DFT results

| formula | space group | theory | remark | result |
|---|---|---|---|---|
| Lu2O4 | Fmmm, no. 69 | DFT (r2SCAN) | - | unit-cell volume 383.8 Å³; number of formula units Z 4; volume per atom 15.99 Å³ |
| TlCsSiCl5Br | Imm2, no. 44 | DFT (PBEsol) | - | unit-cell volume 495.2 Å³; number of formula units Z 2 |
| SrCoO2 (strontium cobalt oxide) | P3_121, no. 152 | MACE-MPA-0 (machine-learned potential) | - | unit-cell volume 186.0 Å³; number of formula units Z 3 |
| SrRuO3 | I4/mcm | SevenNet-l3i5 (machine-learned potential) | - | unit-cell volume (20 atoms) 251.3 Å³; volume per atom 12.57 Å³ |
| SnCdO2 (tin cadmium oxide) | P4mm, no. 99 | vdW-DF-cx | - | unit-cell volume 225.4 Å³; number of atoms in the cell 12 |
| Y6C2O3N | C2/m, no. 12 | DFT (r2SCAN) | - | unit-cell volume (24 atoms) 357.8 Å³; volume per atom 14.91 Å³ |
| LiMgPO4 | Pnma | r2SCANh | - | unit-cell volume 276.9 Å³; number of atoms in the cell 28; volume per atom 9.890 Å³ |
| MnCo2Zn4 | R-3m | MACE-MPA-0 (machine-learned potential) | doubtful: the cells may differ in a second way, such as a distortion that only some of them made, so their differences needn't come from the stated change | unit-cell volume (hexagonal axes) 270.1 Å³; number of formula units Z 3; volume per atom 12.86 Å³ |
| IrCo2 intermetallic | I4/mcm, no. 140 | DFT (r2SCAN) | doubtful | unit-cell volume (12 atoms) 162.8 Å³ |
| WMoS4 (tungsten molybdenum sulfide) | P-6m2, no. 187 | PET-OMAD-S+D3(BJ) (machine-learned potential) | - | unit-cell volume 98.42 Å³; number of atoms in the cell 6; volume per atom 16.40 Å³ |
| NaCl-type GdAs | - | r2SCAN+rVV10 | - | unit-cell volume 201.4 Å³; number of atoms in the cell 8 |
| CsLiIrCl6 | P312 | MACE-MPA-0 (machine-learned potential) | - | unit-cell volume 292.1 Å³; number of atoms in the cell 9 |
| Ag3Cu3Au2S4 (silver copper gold sulfide) | R-3m, no. 166 | r2SCANh | - | unit-cell volume (hexagonal axes, 72 atoms) 1437 Å³ |
| Si | - | DFT (PBE) | - | unit-cell volume 164.1 Å³; number of atoms in the cell 8 |
| BaSr4InAl5 | P-6m2 | DFT (r2SCAN) | - | unit-cell volume (11 atoms) 332.0 Å³ |
| La2PtCuGe2 (lanthanum platinum copper germanide) | P-6m2, no. 187 | DFT (r2SCAN) | - | unit-cell volume 136.1 Å³; number of atoms in the cell 6; volume per atom 22.69 Å³ |
| NiSrBaAsO6 | I-4m2, no. 119 | DFT (PBEsol) | - | unit-cell volume (20 atoms) 231.5 Å³ |
| TiN (titanium nitride) | - | DFT (PBE) | - | unit-cell volume (8 atoms) 76.94 Å³; volume per atom 9.618 Å³ |
| Hg3Cd2S2Te3 | Cm, no. 8 | DFT (r2SCAN) | - | unit-cell volume (20 atoms) 624.5 Å³ |
| Zn4CdIn3Ga4 intermetallic | I4mm, no. 107 | DFT (r2SCAN) | - | unit-cell volume 463.9 Å³; number of atoms in the cell 24 |
| Ni | I4/mmm, no. 139 | DFT (PBE) | - | unit-cell volume 21.67 Å³; number of atoms in the cell 2; volume per atom 10.84 Å³ |
| V4Cr3Ni intermetallic | Pmmm, no. 47 | DFT (r2SCAN) | - | unit-cell volume 100.8 Å³; number of formula units Z 1; volume per atom 12.60 Å³ |
| PdCu3N (palladium copper nitride) | Pm-3m, no. 221 | DFT (r2SCAN) | - | unit-cell volume (Z = 1) 56.75 Å³; volume per atom 11.35 Å³ |
| Sr4CaMg2 | R-3m | DFT (r2SCAN) | - | unit-cell volume (hexagonal axes) 901.5 Å³; number of atoms in the cell 21 |
| LuOF | P4/nmm, no. 129 | HSE06+D3 | - | unit-cell volume 75.00 Å³; number of formula units Z 2 |
| rock-salt SrTe | Fm-3m, no. 225 | DFT (PBEsol) | - | unit-cell volume (8 atoms) 288.4 Å³ |
| YC | Pnma | DFT (r2SCAN) | - | unit-cell volume 253.1 Å³; number of formula units Z 8 |
| SnTe2 | Fd-3m | DFT (PBEsol) | - | unit-cell volume (48 atoms) 1458 Å³ |
| NaAlSe2 (sodium aluminum selenide) | I4/mcm, no. 140 | hybrid DFT (HSE06) | - | unit-cell volume (Z = 4) 370.2 Å³ |
| C18H10Te4 | P-1, no. 2 | r2SCAN+D3(BJ)-ATM | - | unit-cell volume (Z = 1) 420.4 Å³ |
| Al4P3Sb | P3m1 | hybrid DFT (HSE06) | - | unit-cell volume 179.7 Å³; number of formula units Z 1 |
| calcite-type InBO3 | - | DFT (PBEsol) | - | unit-cell volume (hexagonal axes) 314.1 Å³; number of atoms in the cell 30 |